Computed values

We ran vdW-DF-cx on CdSnMg2O4 (Pmm2) (remark: doubtful: it relaxed to a cell whose proportions differ from the given one's by over 8%) and found that its volume of the unit cell is 121.8 Å³ and its number of atoms in the cell is 8.
We ran DFT (LDA) on Heusler LiNi2Sn and found that its volume of the unit cell (16 atoms) is 202.2 Å³ and its volume per atom is 12.64 Å³.
When RbKMg2Sb2 (P4mm) is calculated with DFT-PBEsol, the volume of the unit cell (6 atoms) is 194.3 Å³.
We ran vdW-DF2 on CaMg2Ru (Cmcm) and found that its volume of the unit cell is 369.0 Å³, its number of formula units Z is 4 and its volume per atom is 23.06 Å³.
We ran HSEsol on SnP2S6 (R3) and found that its volume of the unit cell (hexagonal axes, 27 atoms) is 625.3 Å³ and its volume per atom is 23.16 Å³.
We ran PET-MAD-S 1.6 (machine-learned potential) on ScGa2Al5N8 (P-42m) and found that its volume of the unit cell is 178.2 Å³ and its number of formula units Z is 1.
We ran MACE-MPA-0 (machine-learned potential) on Ca2Cu3Sb (R-3m) (remark: doubtful: it relaxed to a cell whose proportions differ from the given one's by over 8%) and found that its volume of the unit cell (hexagonal axes, Z = 3) is 362.7 Å³.
We ran DFT-r2SCAN on CaIn2N2 (R-3m) and found that its volume of the unit cell (hexagonal axes) is 244.5 Å³ and its number of atoms in the cell is 15.
We ran DFT-r2SCAN on FeCo3Ni8 (P-31m) and found that its volume of the unit cell (Z = 1) is 127.8 Å³.
When Nb4Rh4SbP3 (P-43m) is calculated with r2SCAN+rVV10, the volume of the unit cell is 207.3 Å³ and the number of formula units Z is 1.
When CoPd3Ni3 (R3m) is calculated with SevenNet-0 (machine-learned potential), the volume of the unit cell (hexagonal axes) is 272.5 Å³, the number of atoms in the cell is 21 and the volume per atom is 12.98 Å³.
We ran r2SCAN+rVV10 on D022 WNi3 and found that its volume of the unit cell is 91.88 Å³ and its number of formula units Z is 2.
We ran DFT-r2SCAN on MgV2O6 (Amm2) and found that its volume of the unit cell (18 atoms) is 266.8 Å³.
We ran DFT-PBEsol on Zr2BiSb3 (Fmm2) and found that its volume of the unit cell is 578.3 Å³ and its number of atoms in the cell is 24.
We ran DFT-PBEsol on Hf6NbC4N3 (R3m) and found that its volume of the unit cell (hexagonal axes) is 494.0 Å³ and its number of formula units Z is 3.
We ran DFT-r2SCAN on BaMgZn (C2/m) and found that its volume of the unit cell (Z = 4) is 385.1 Å³.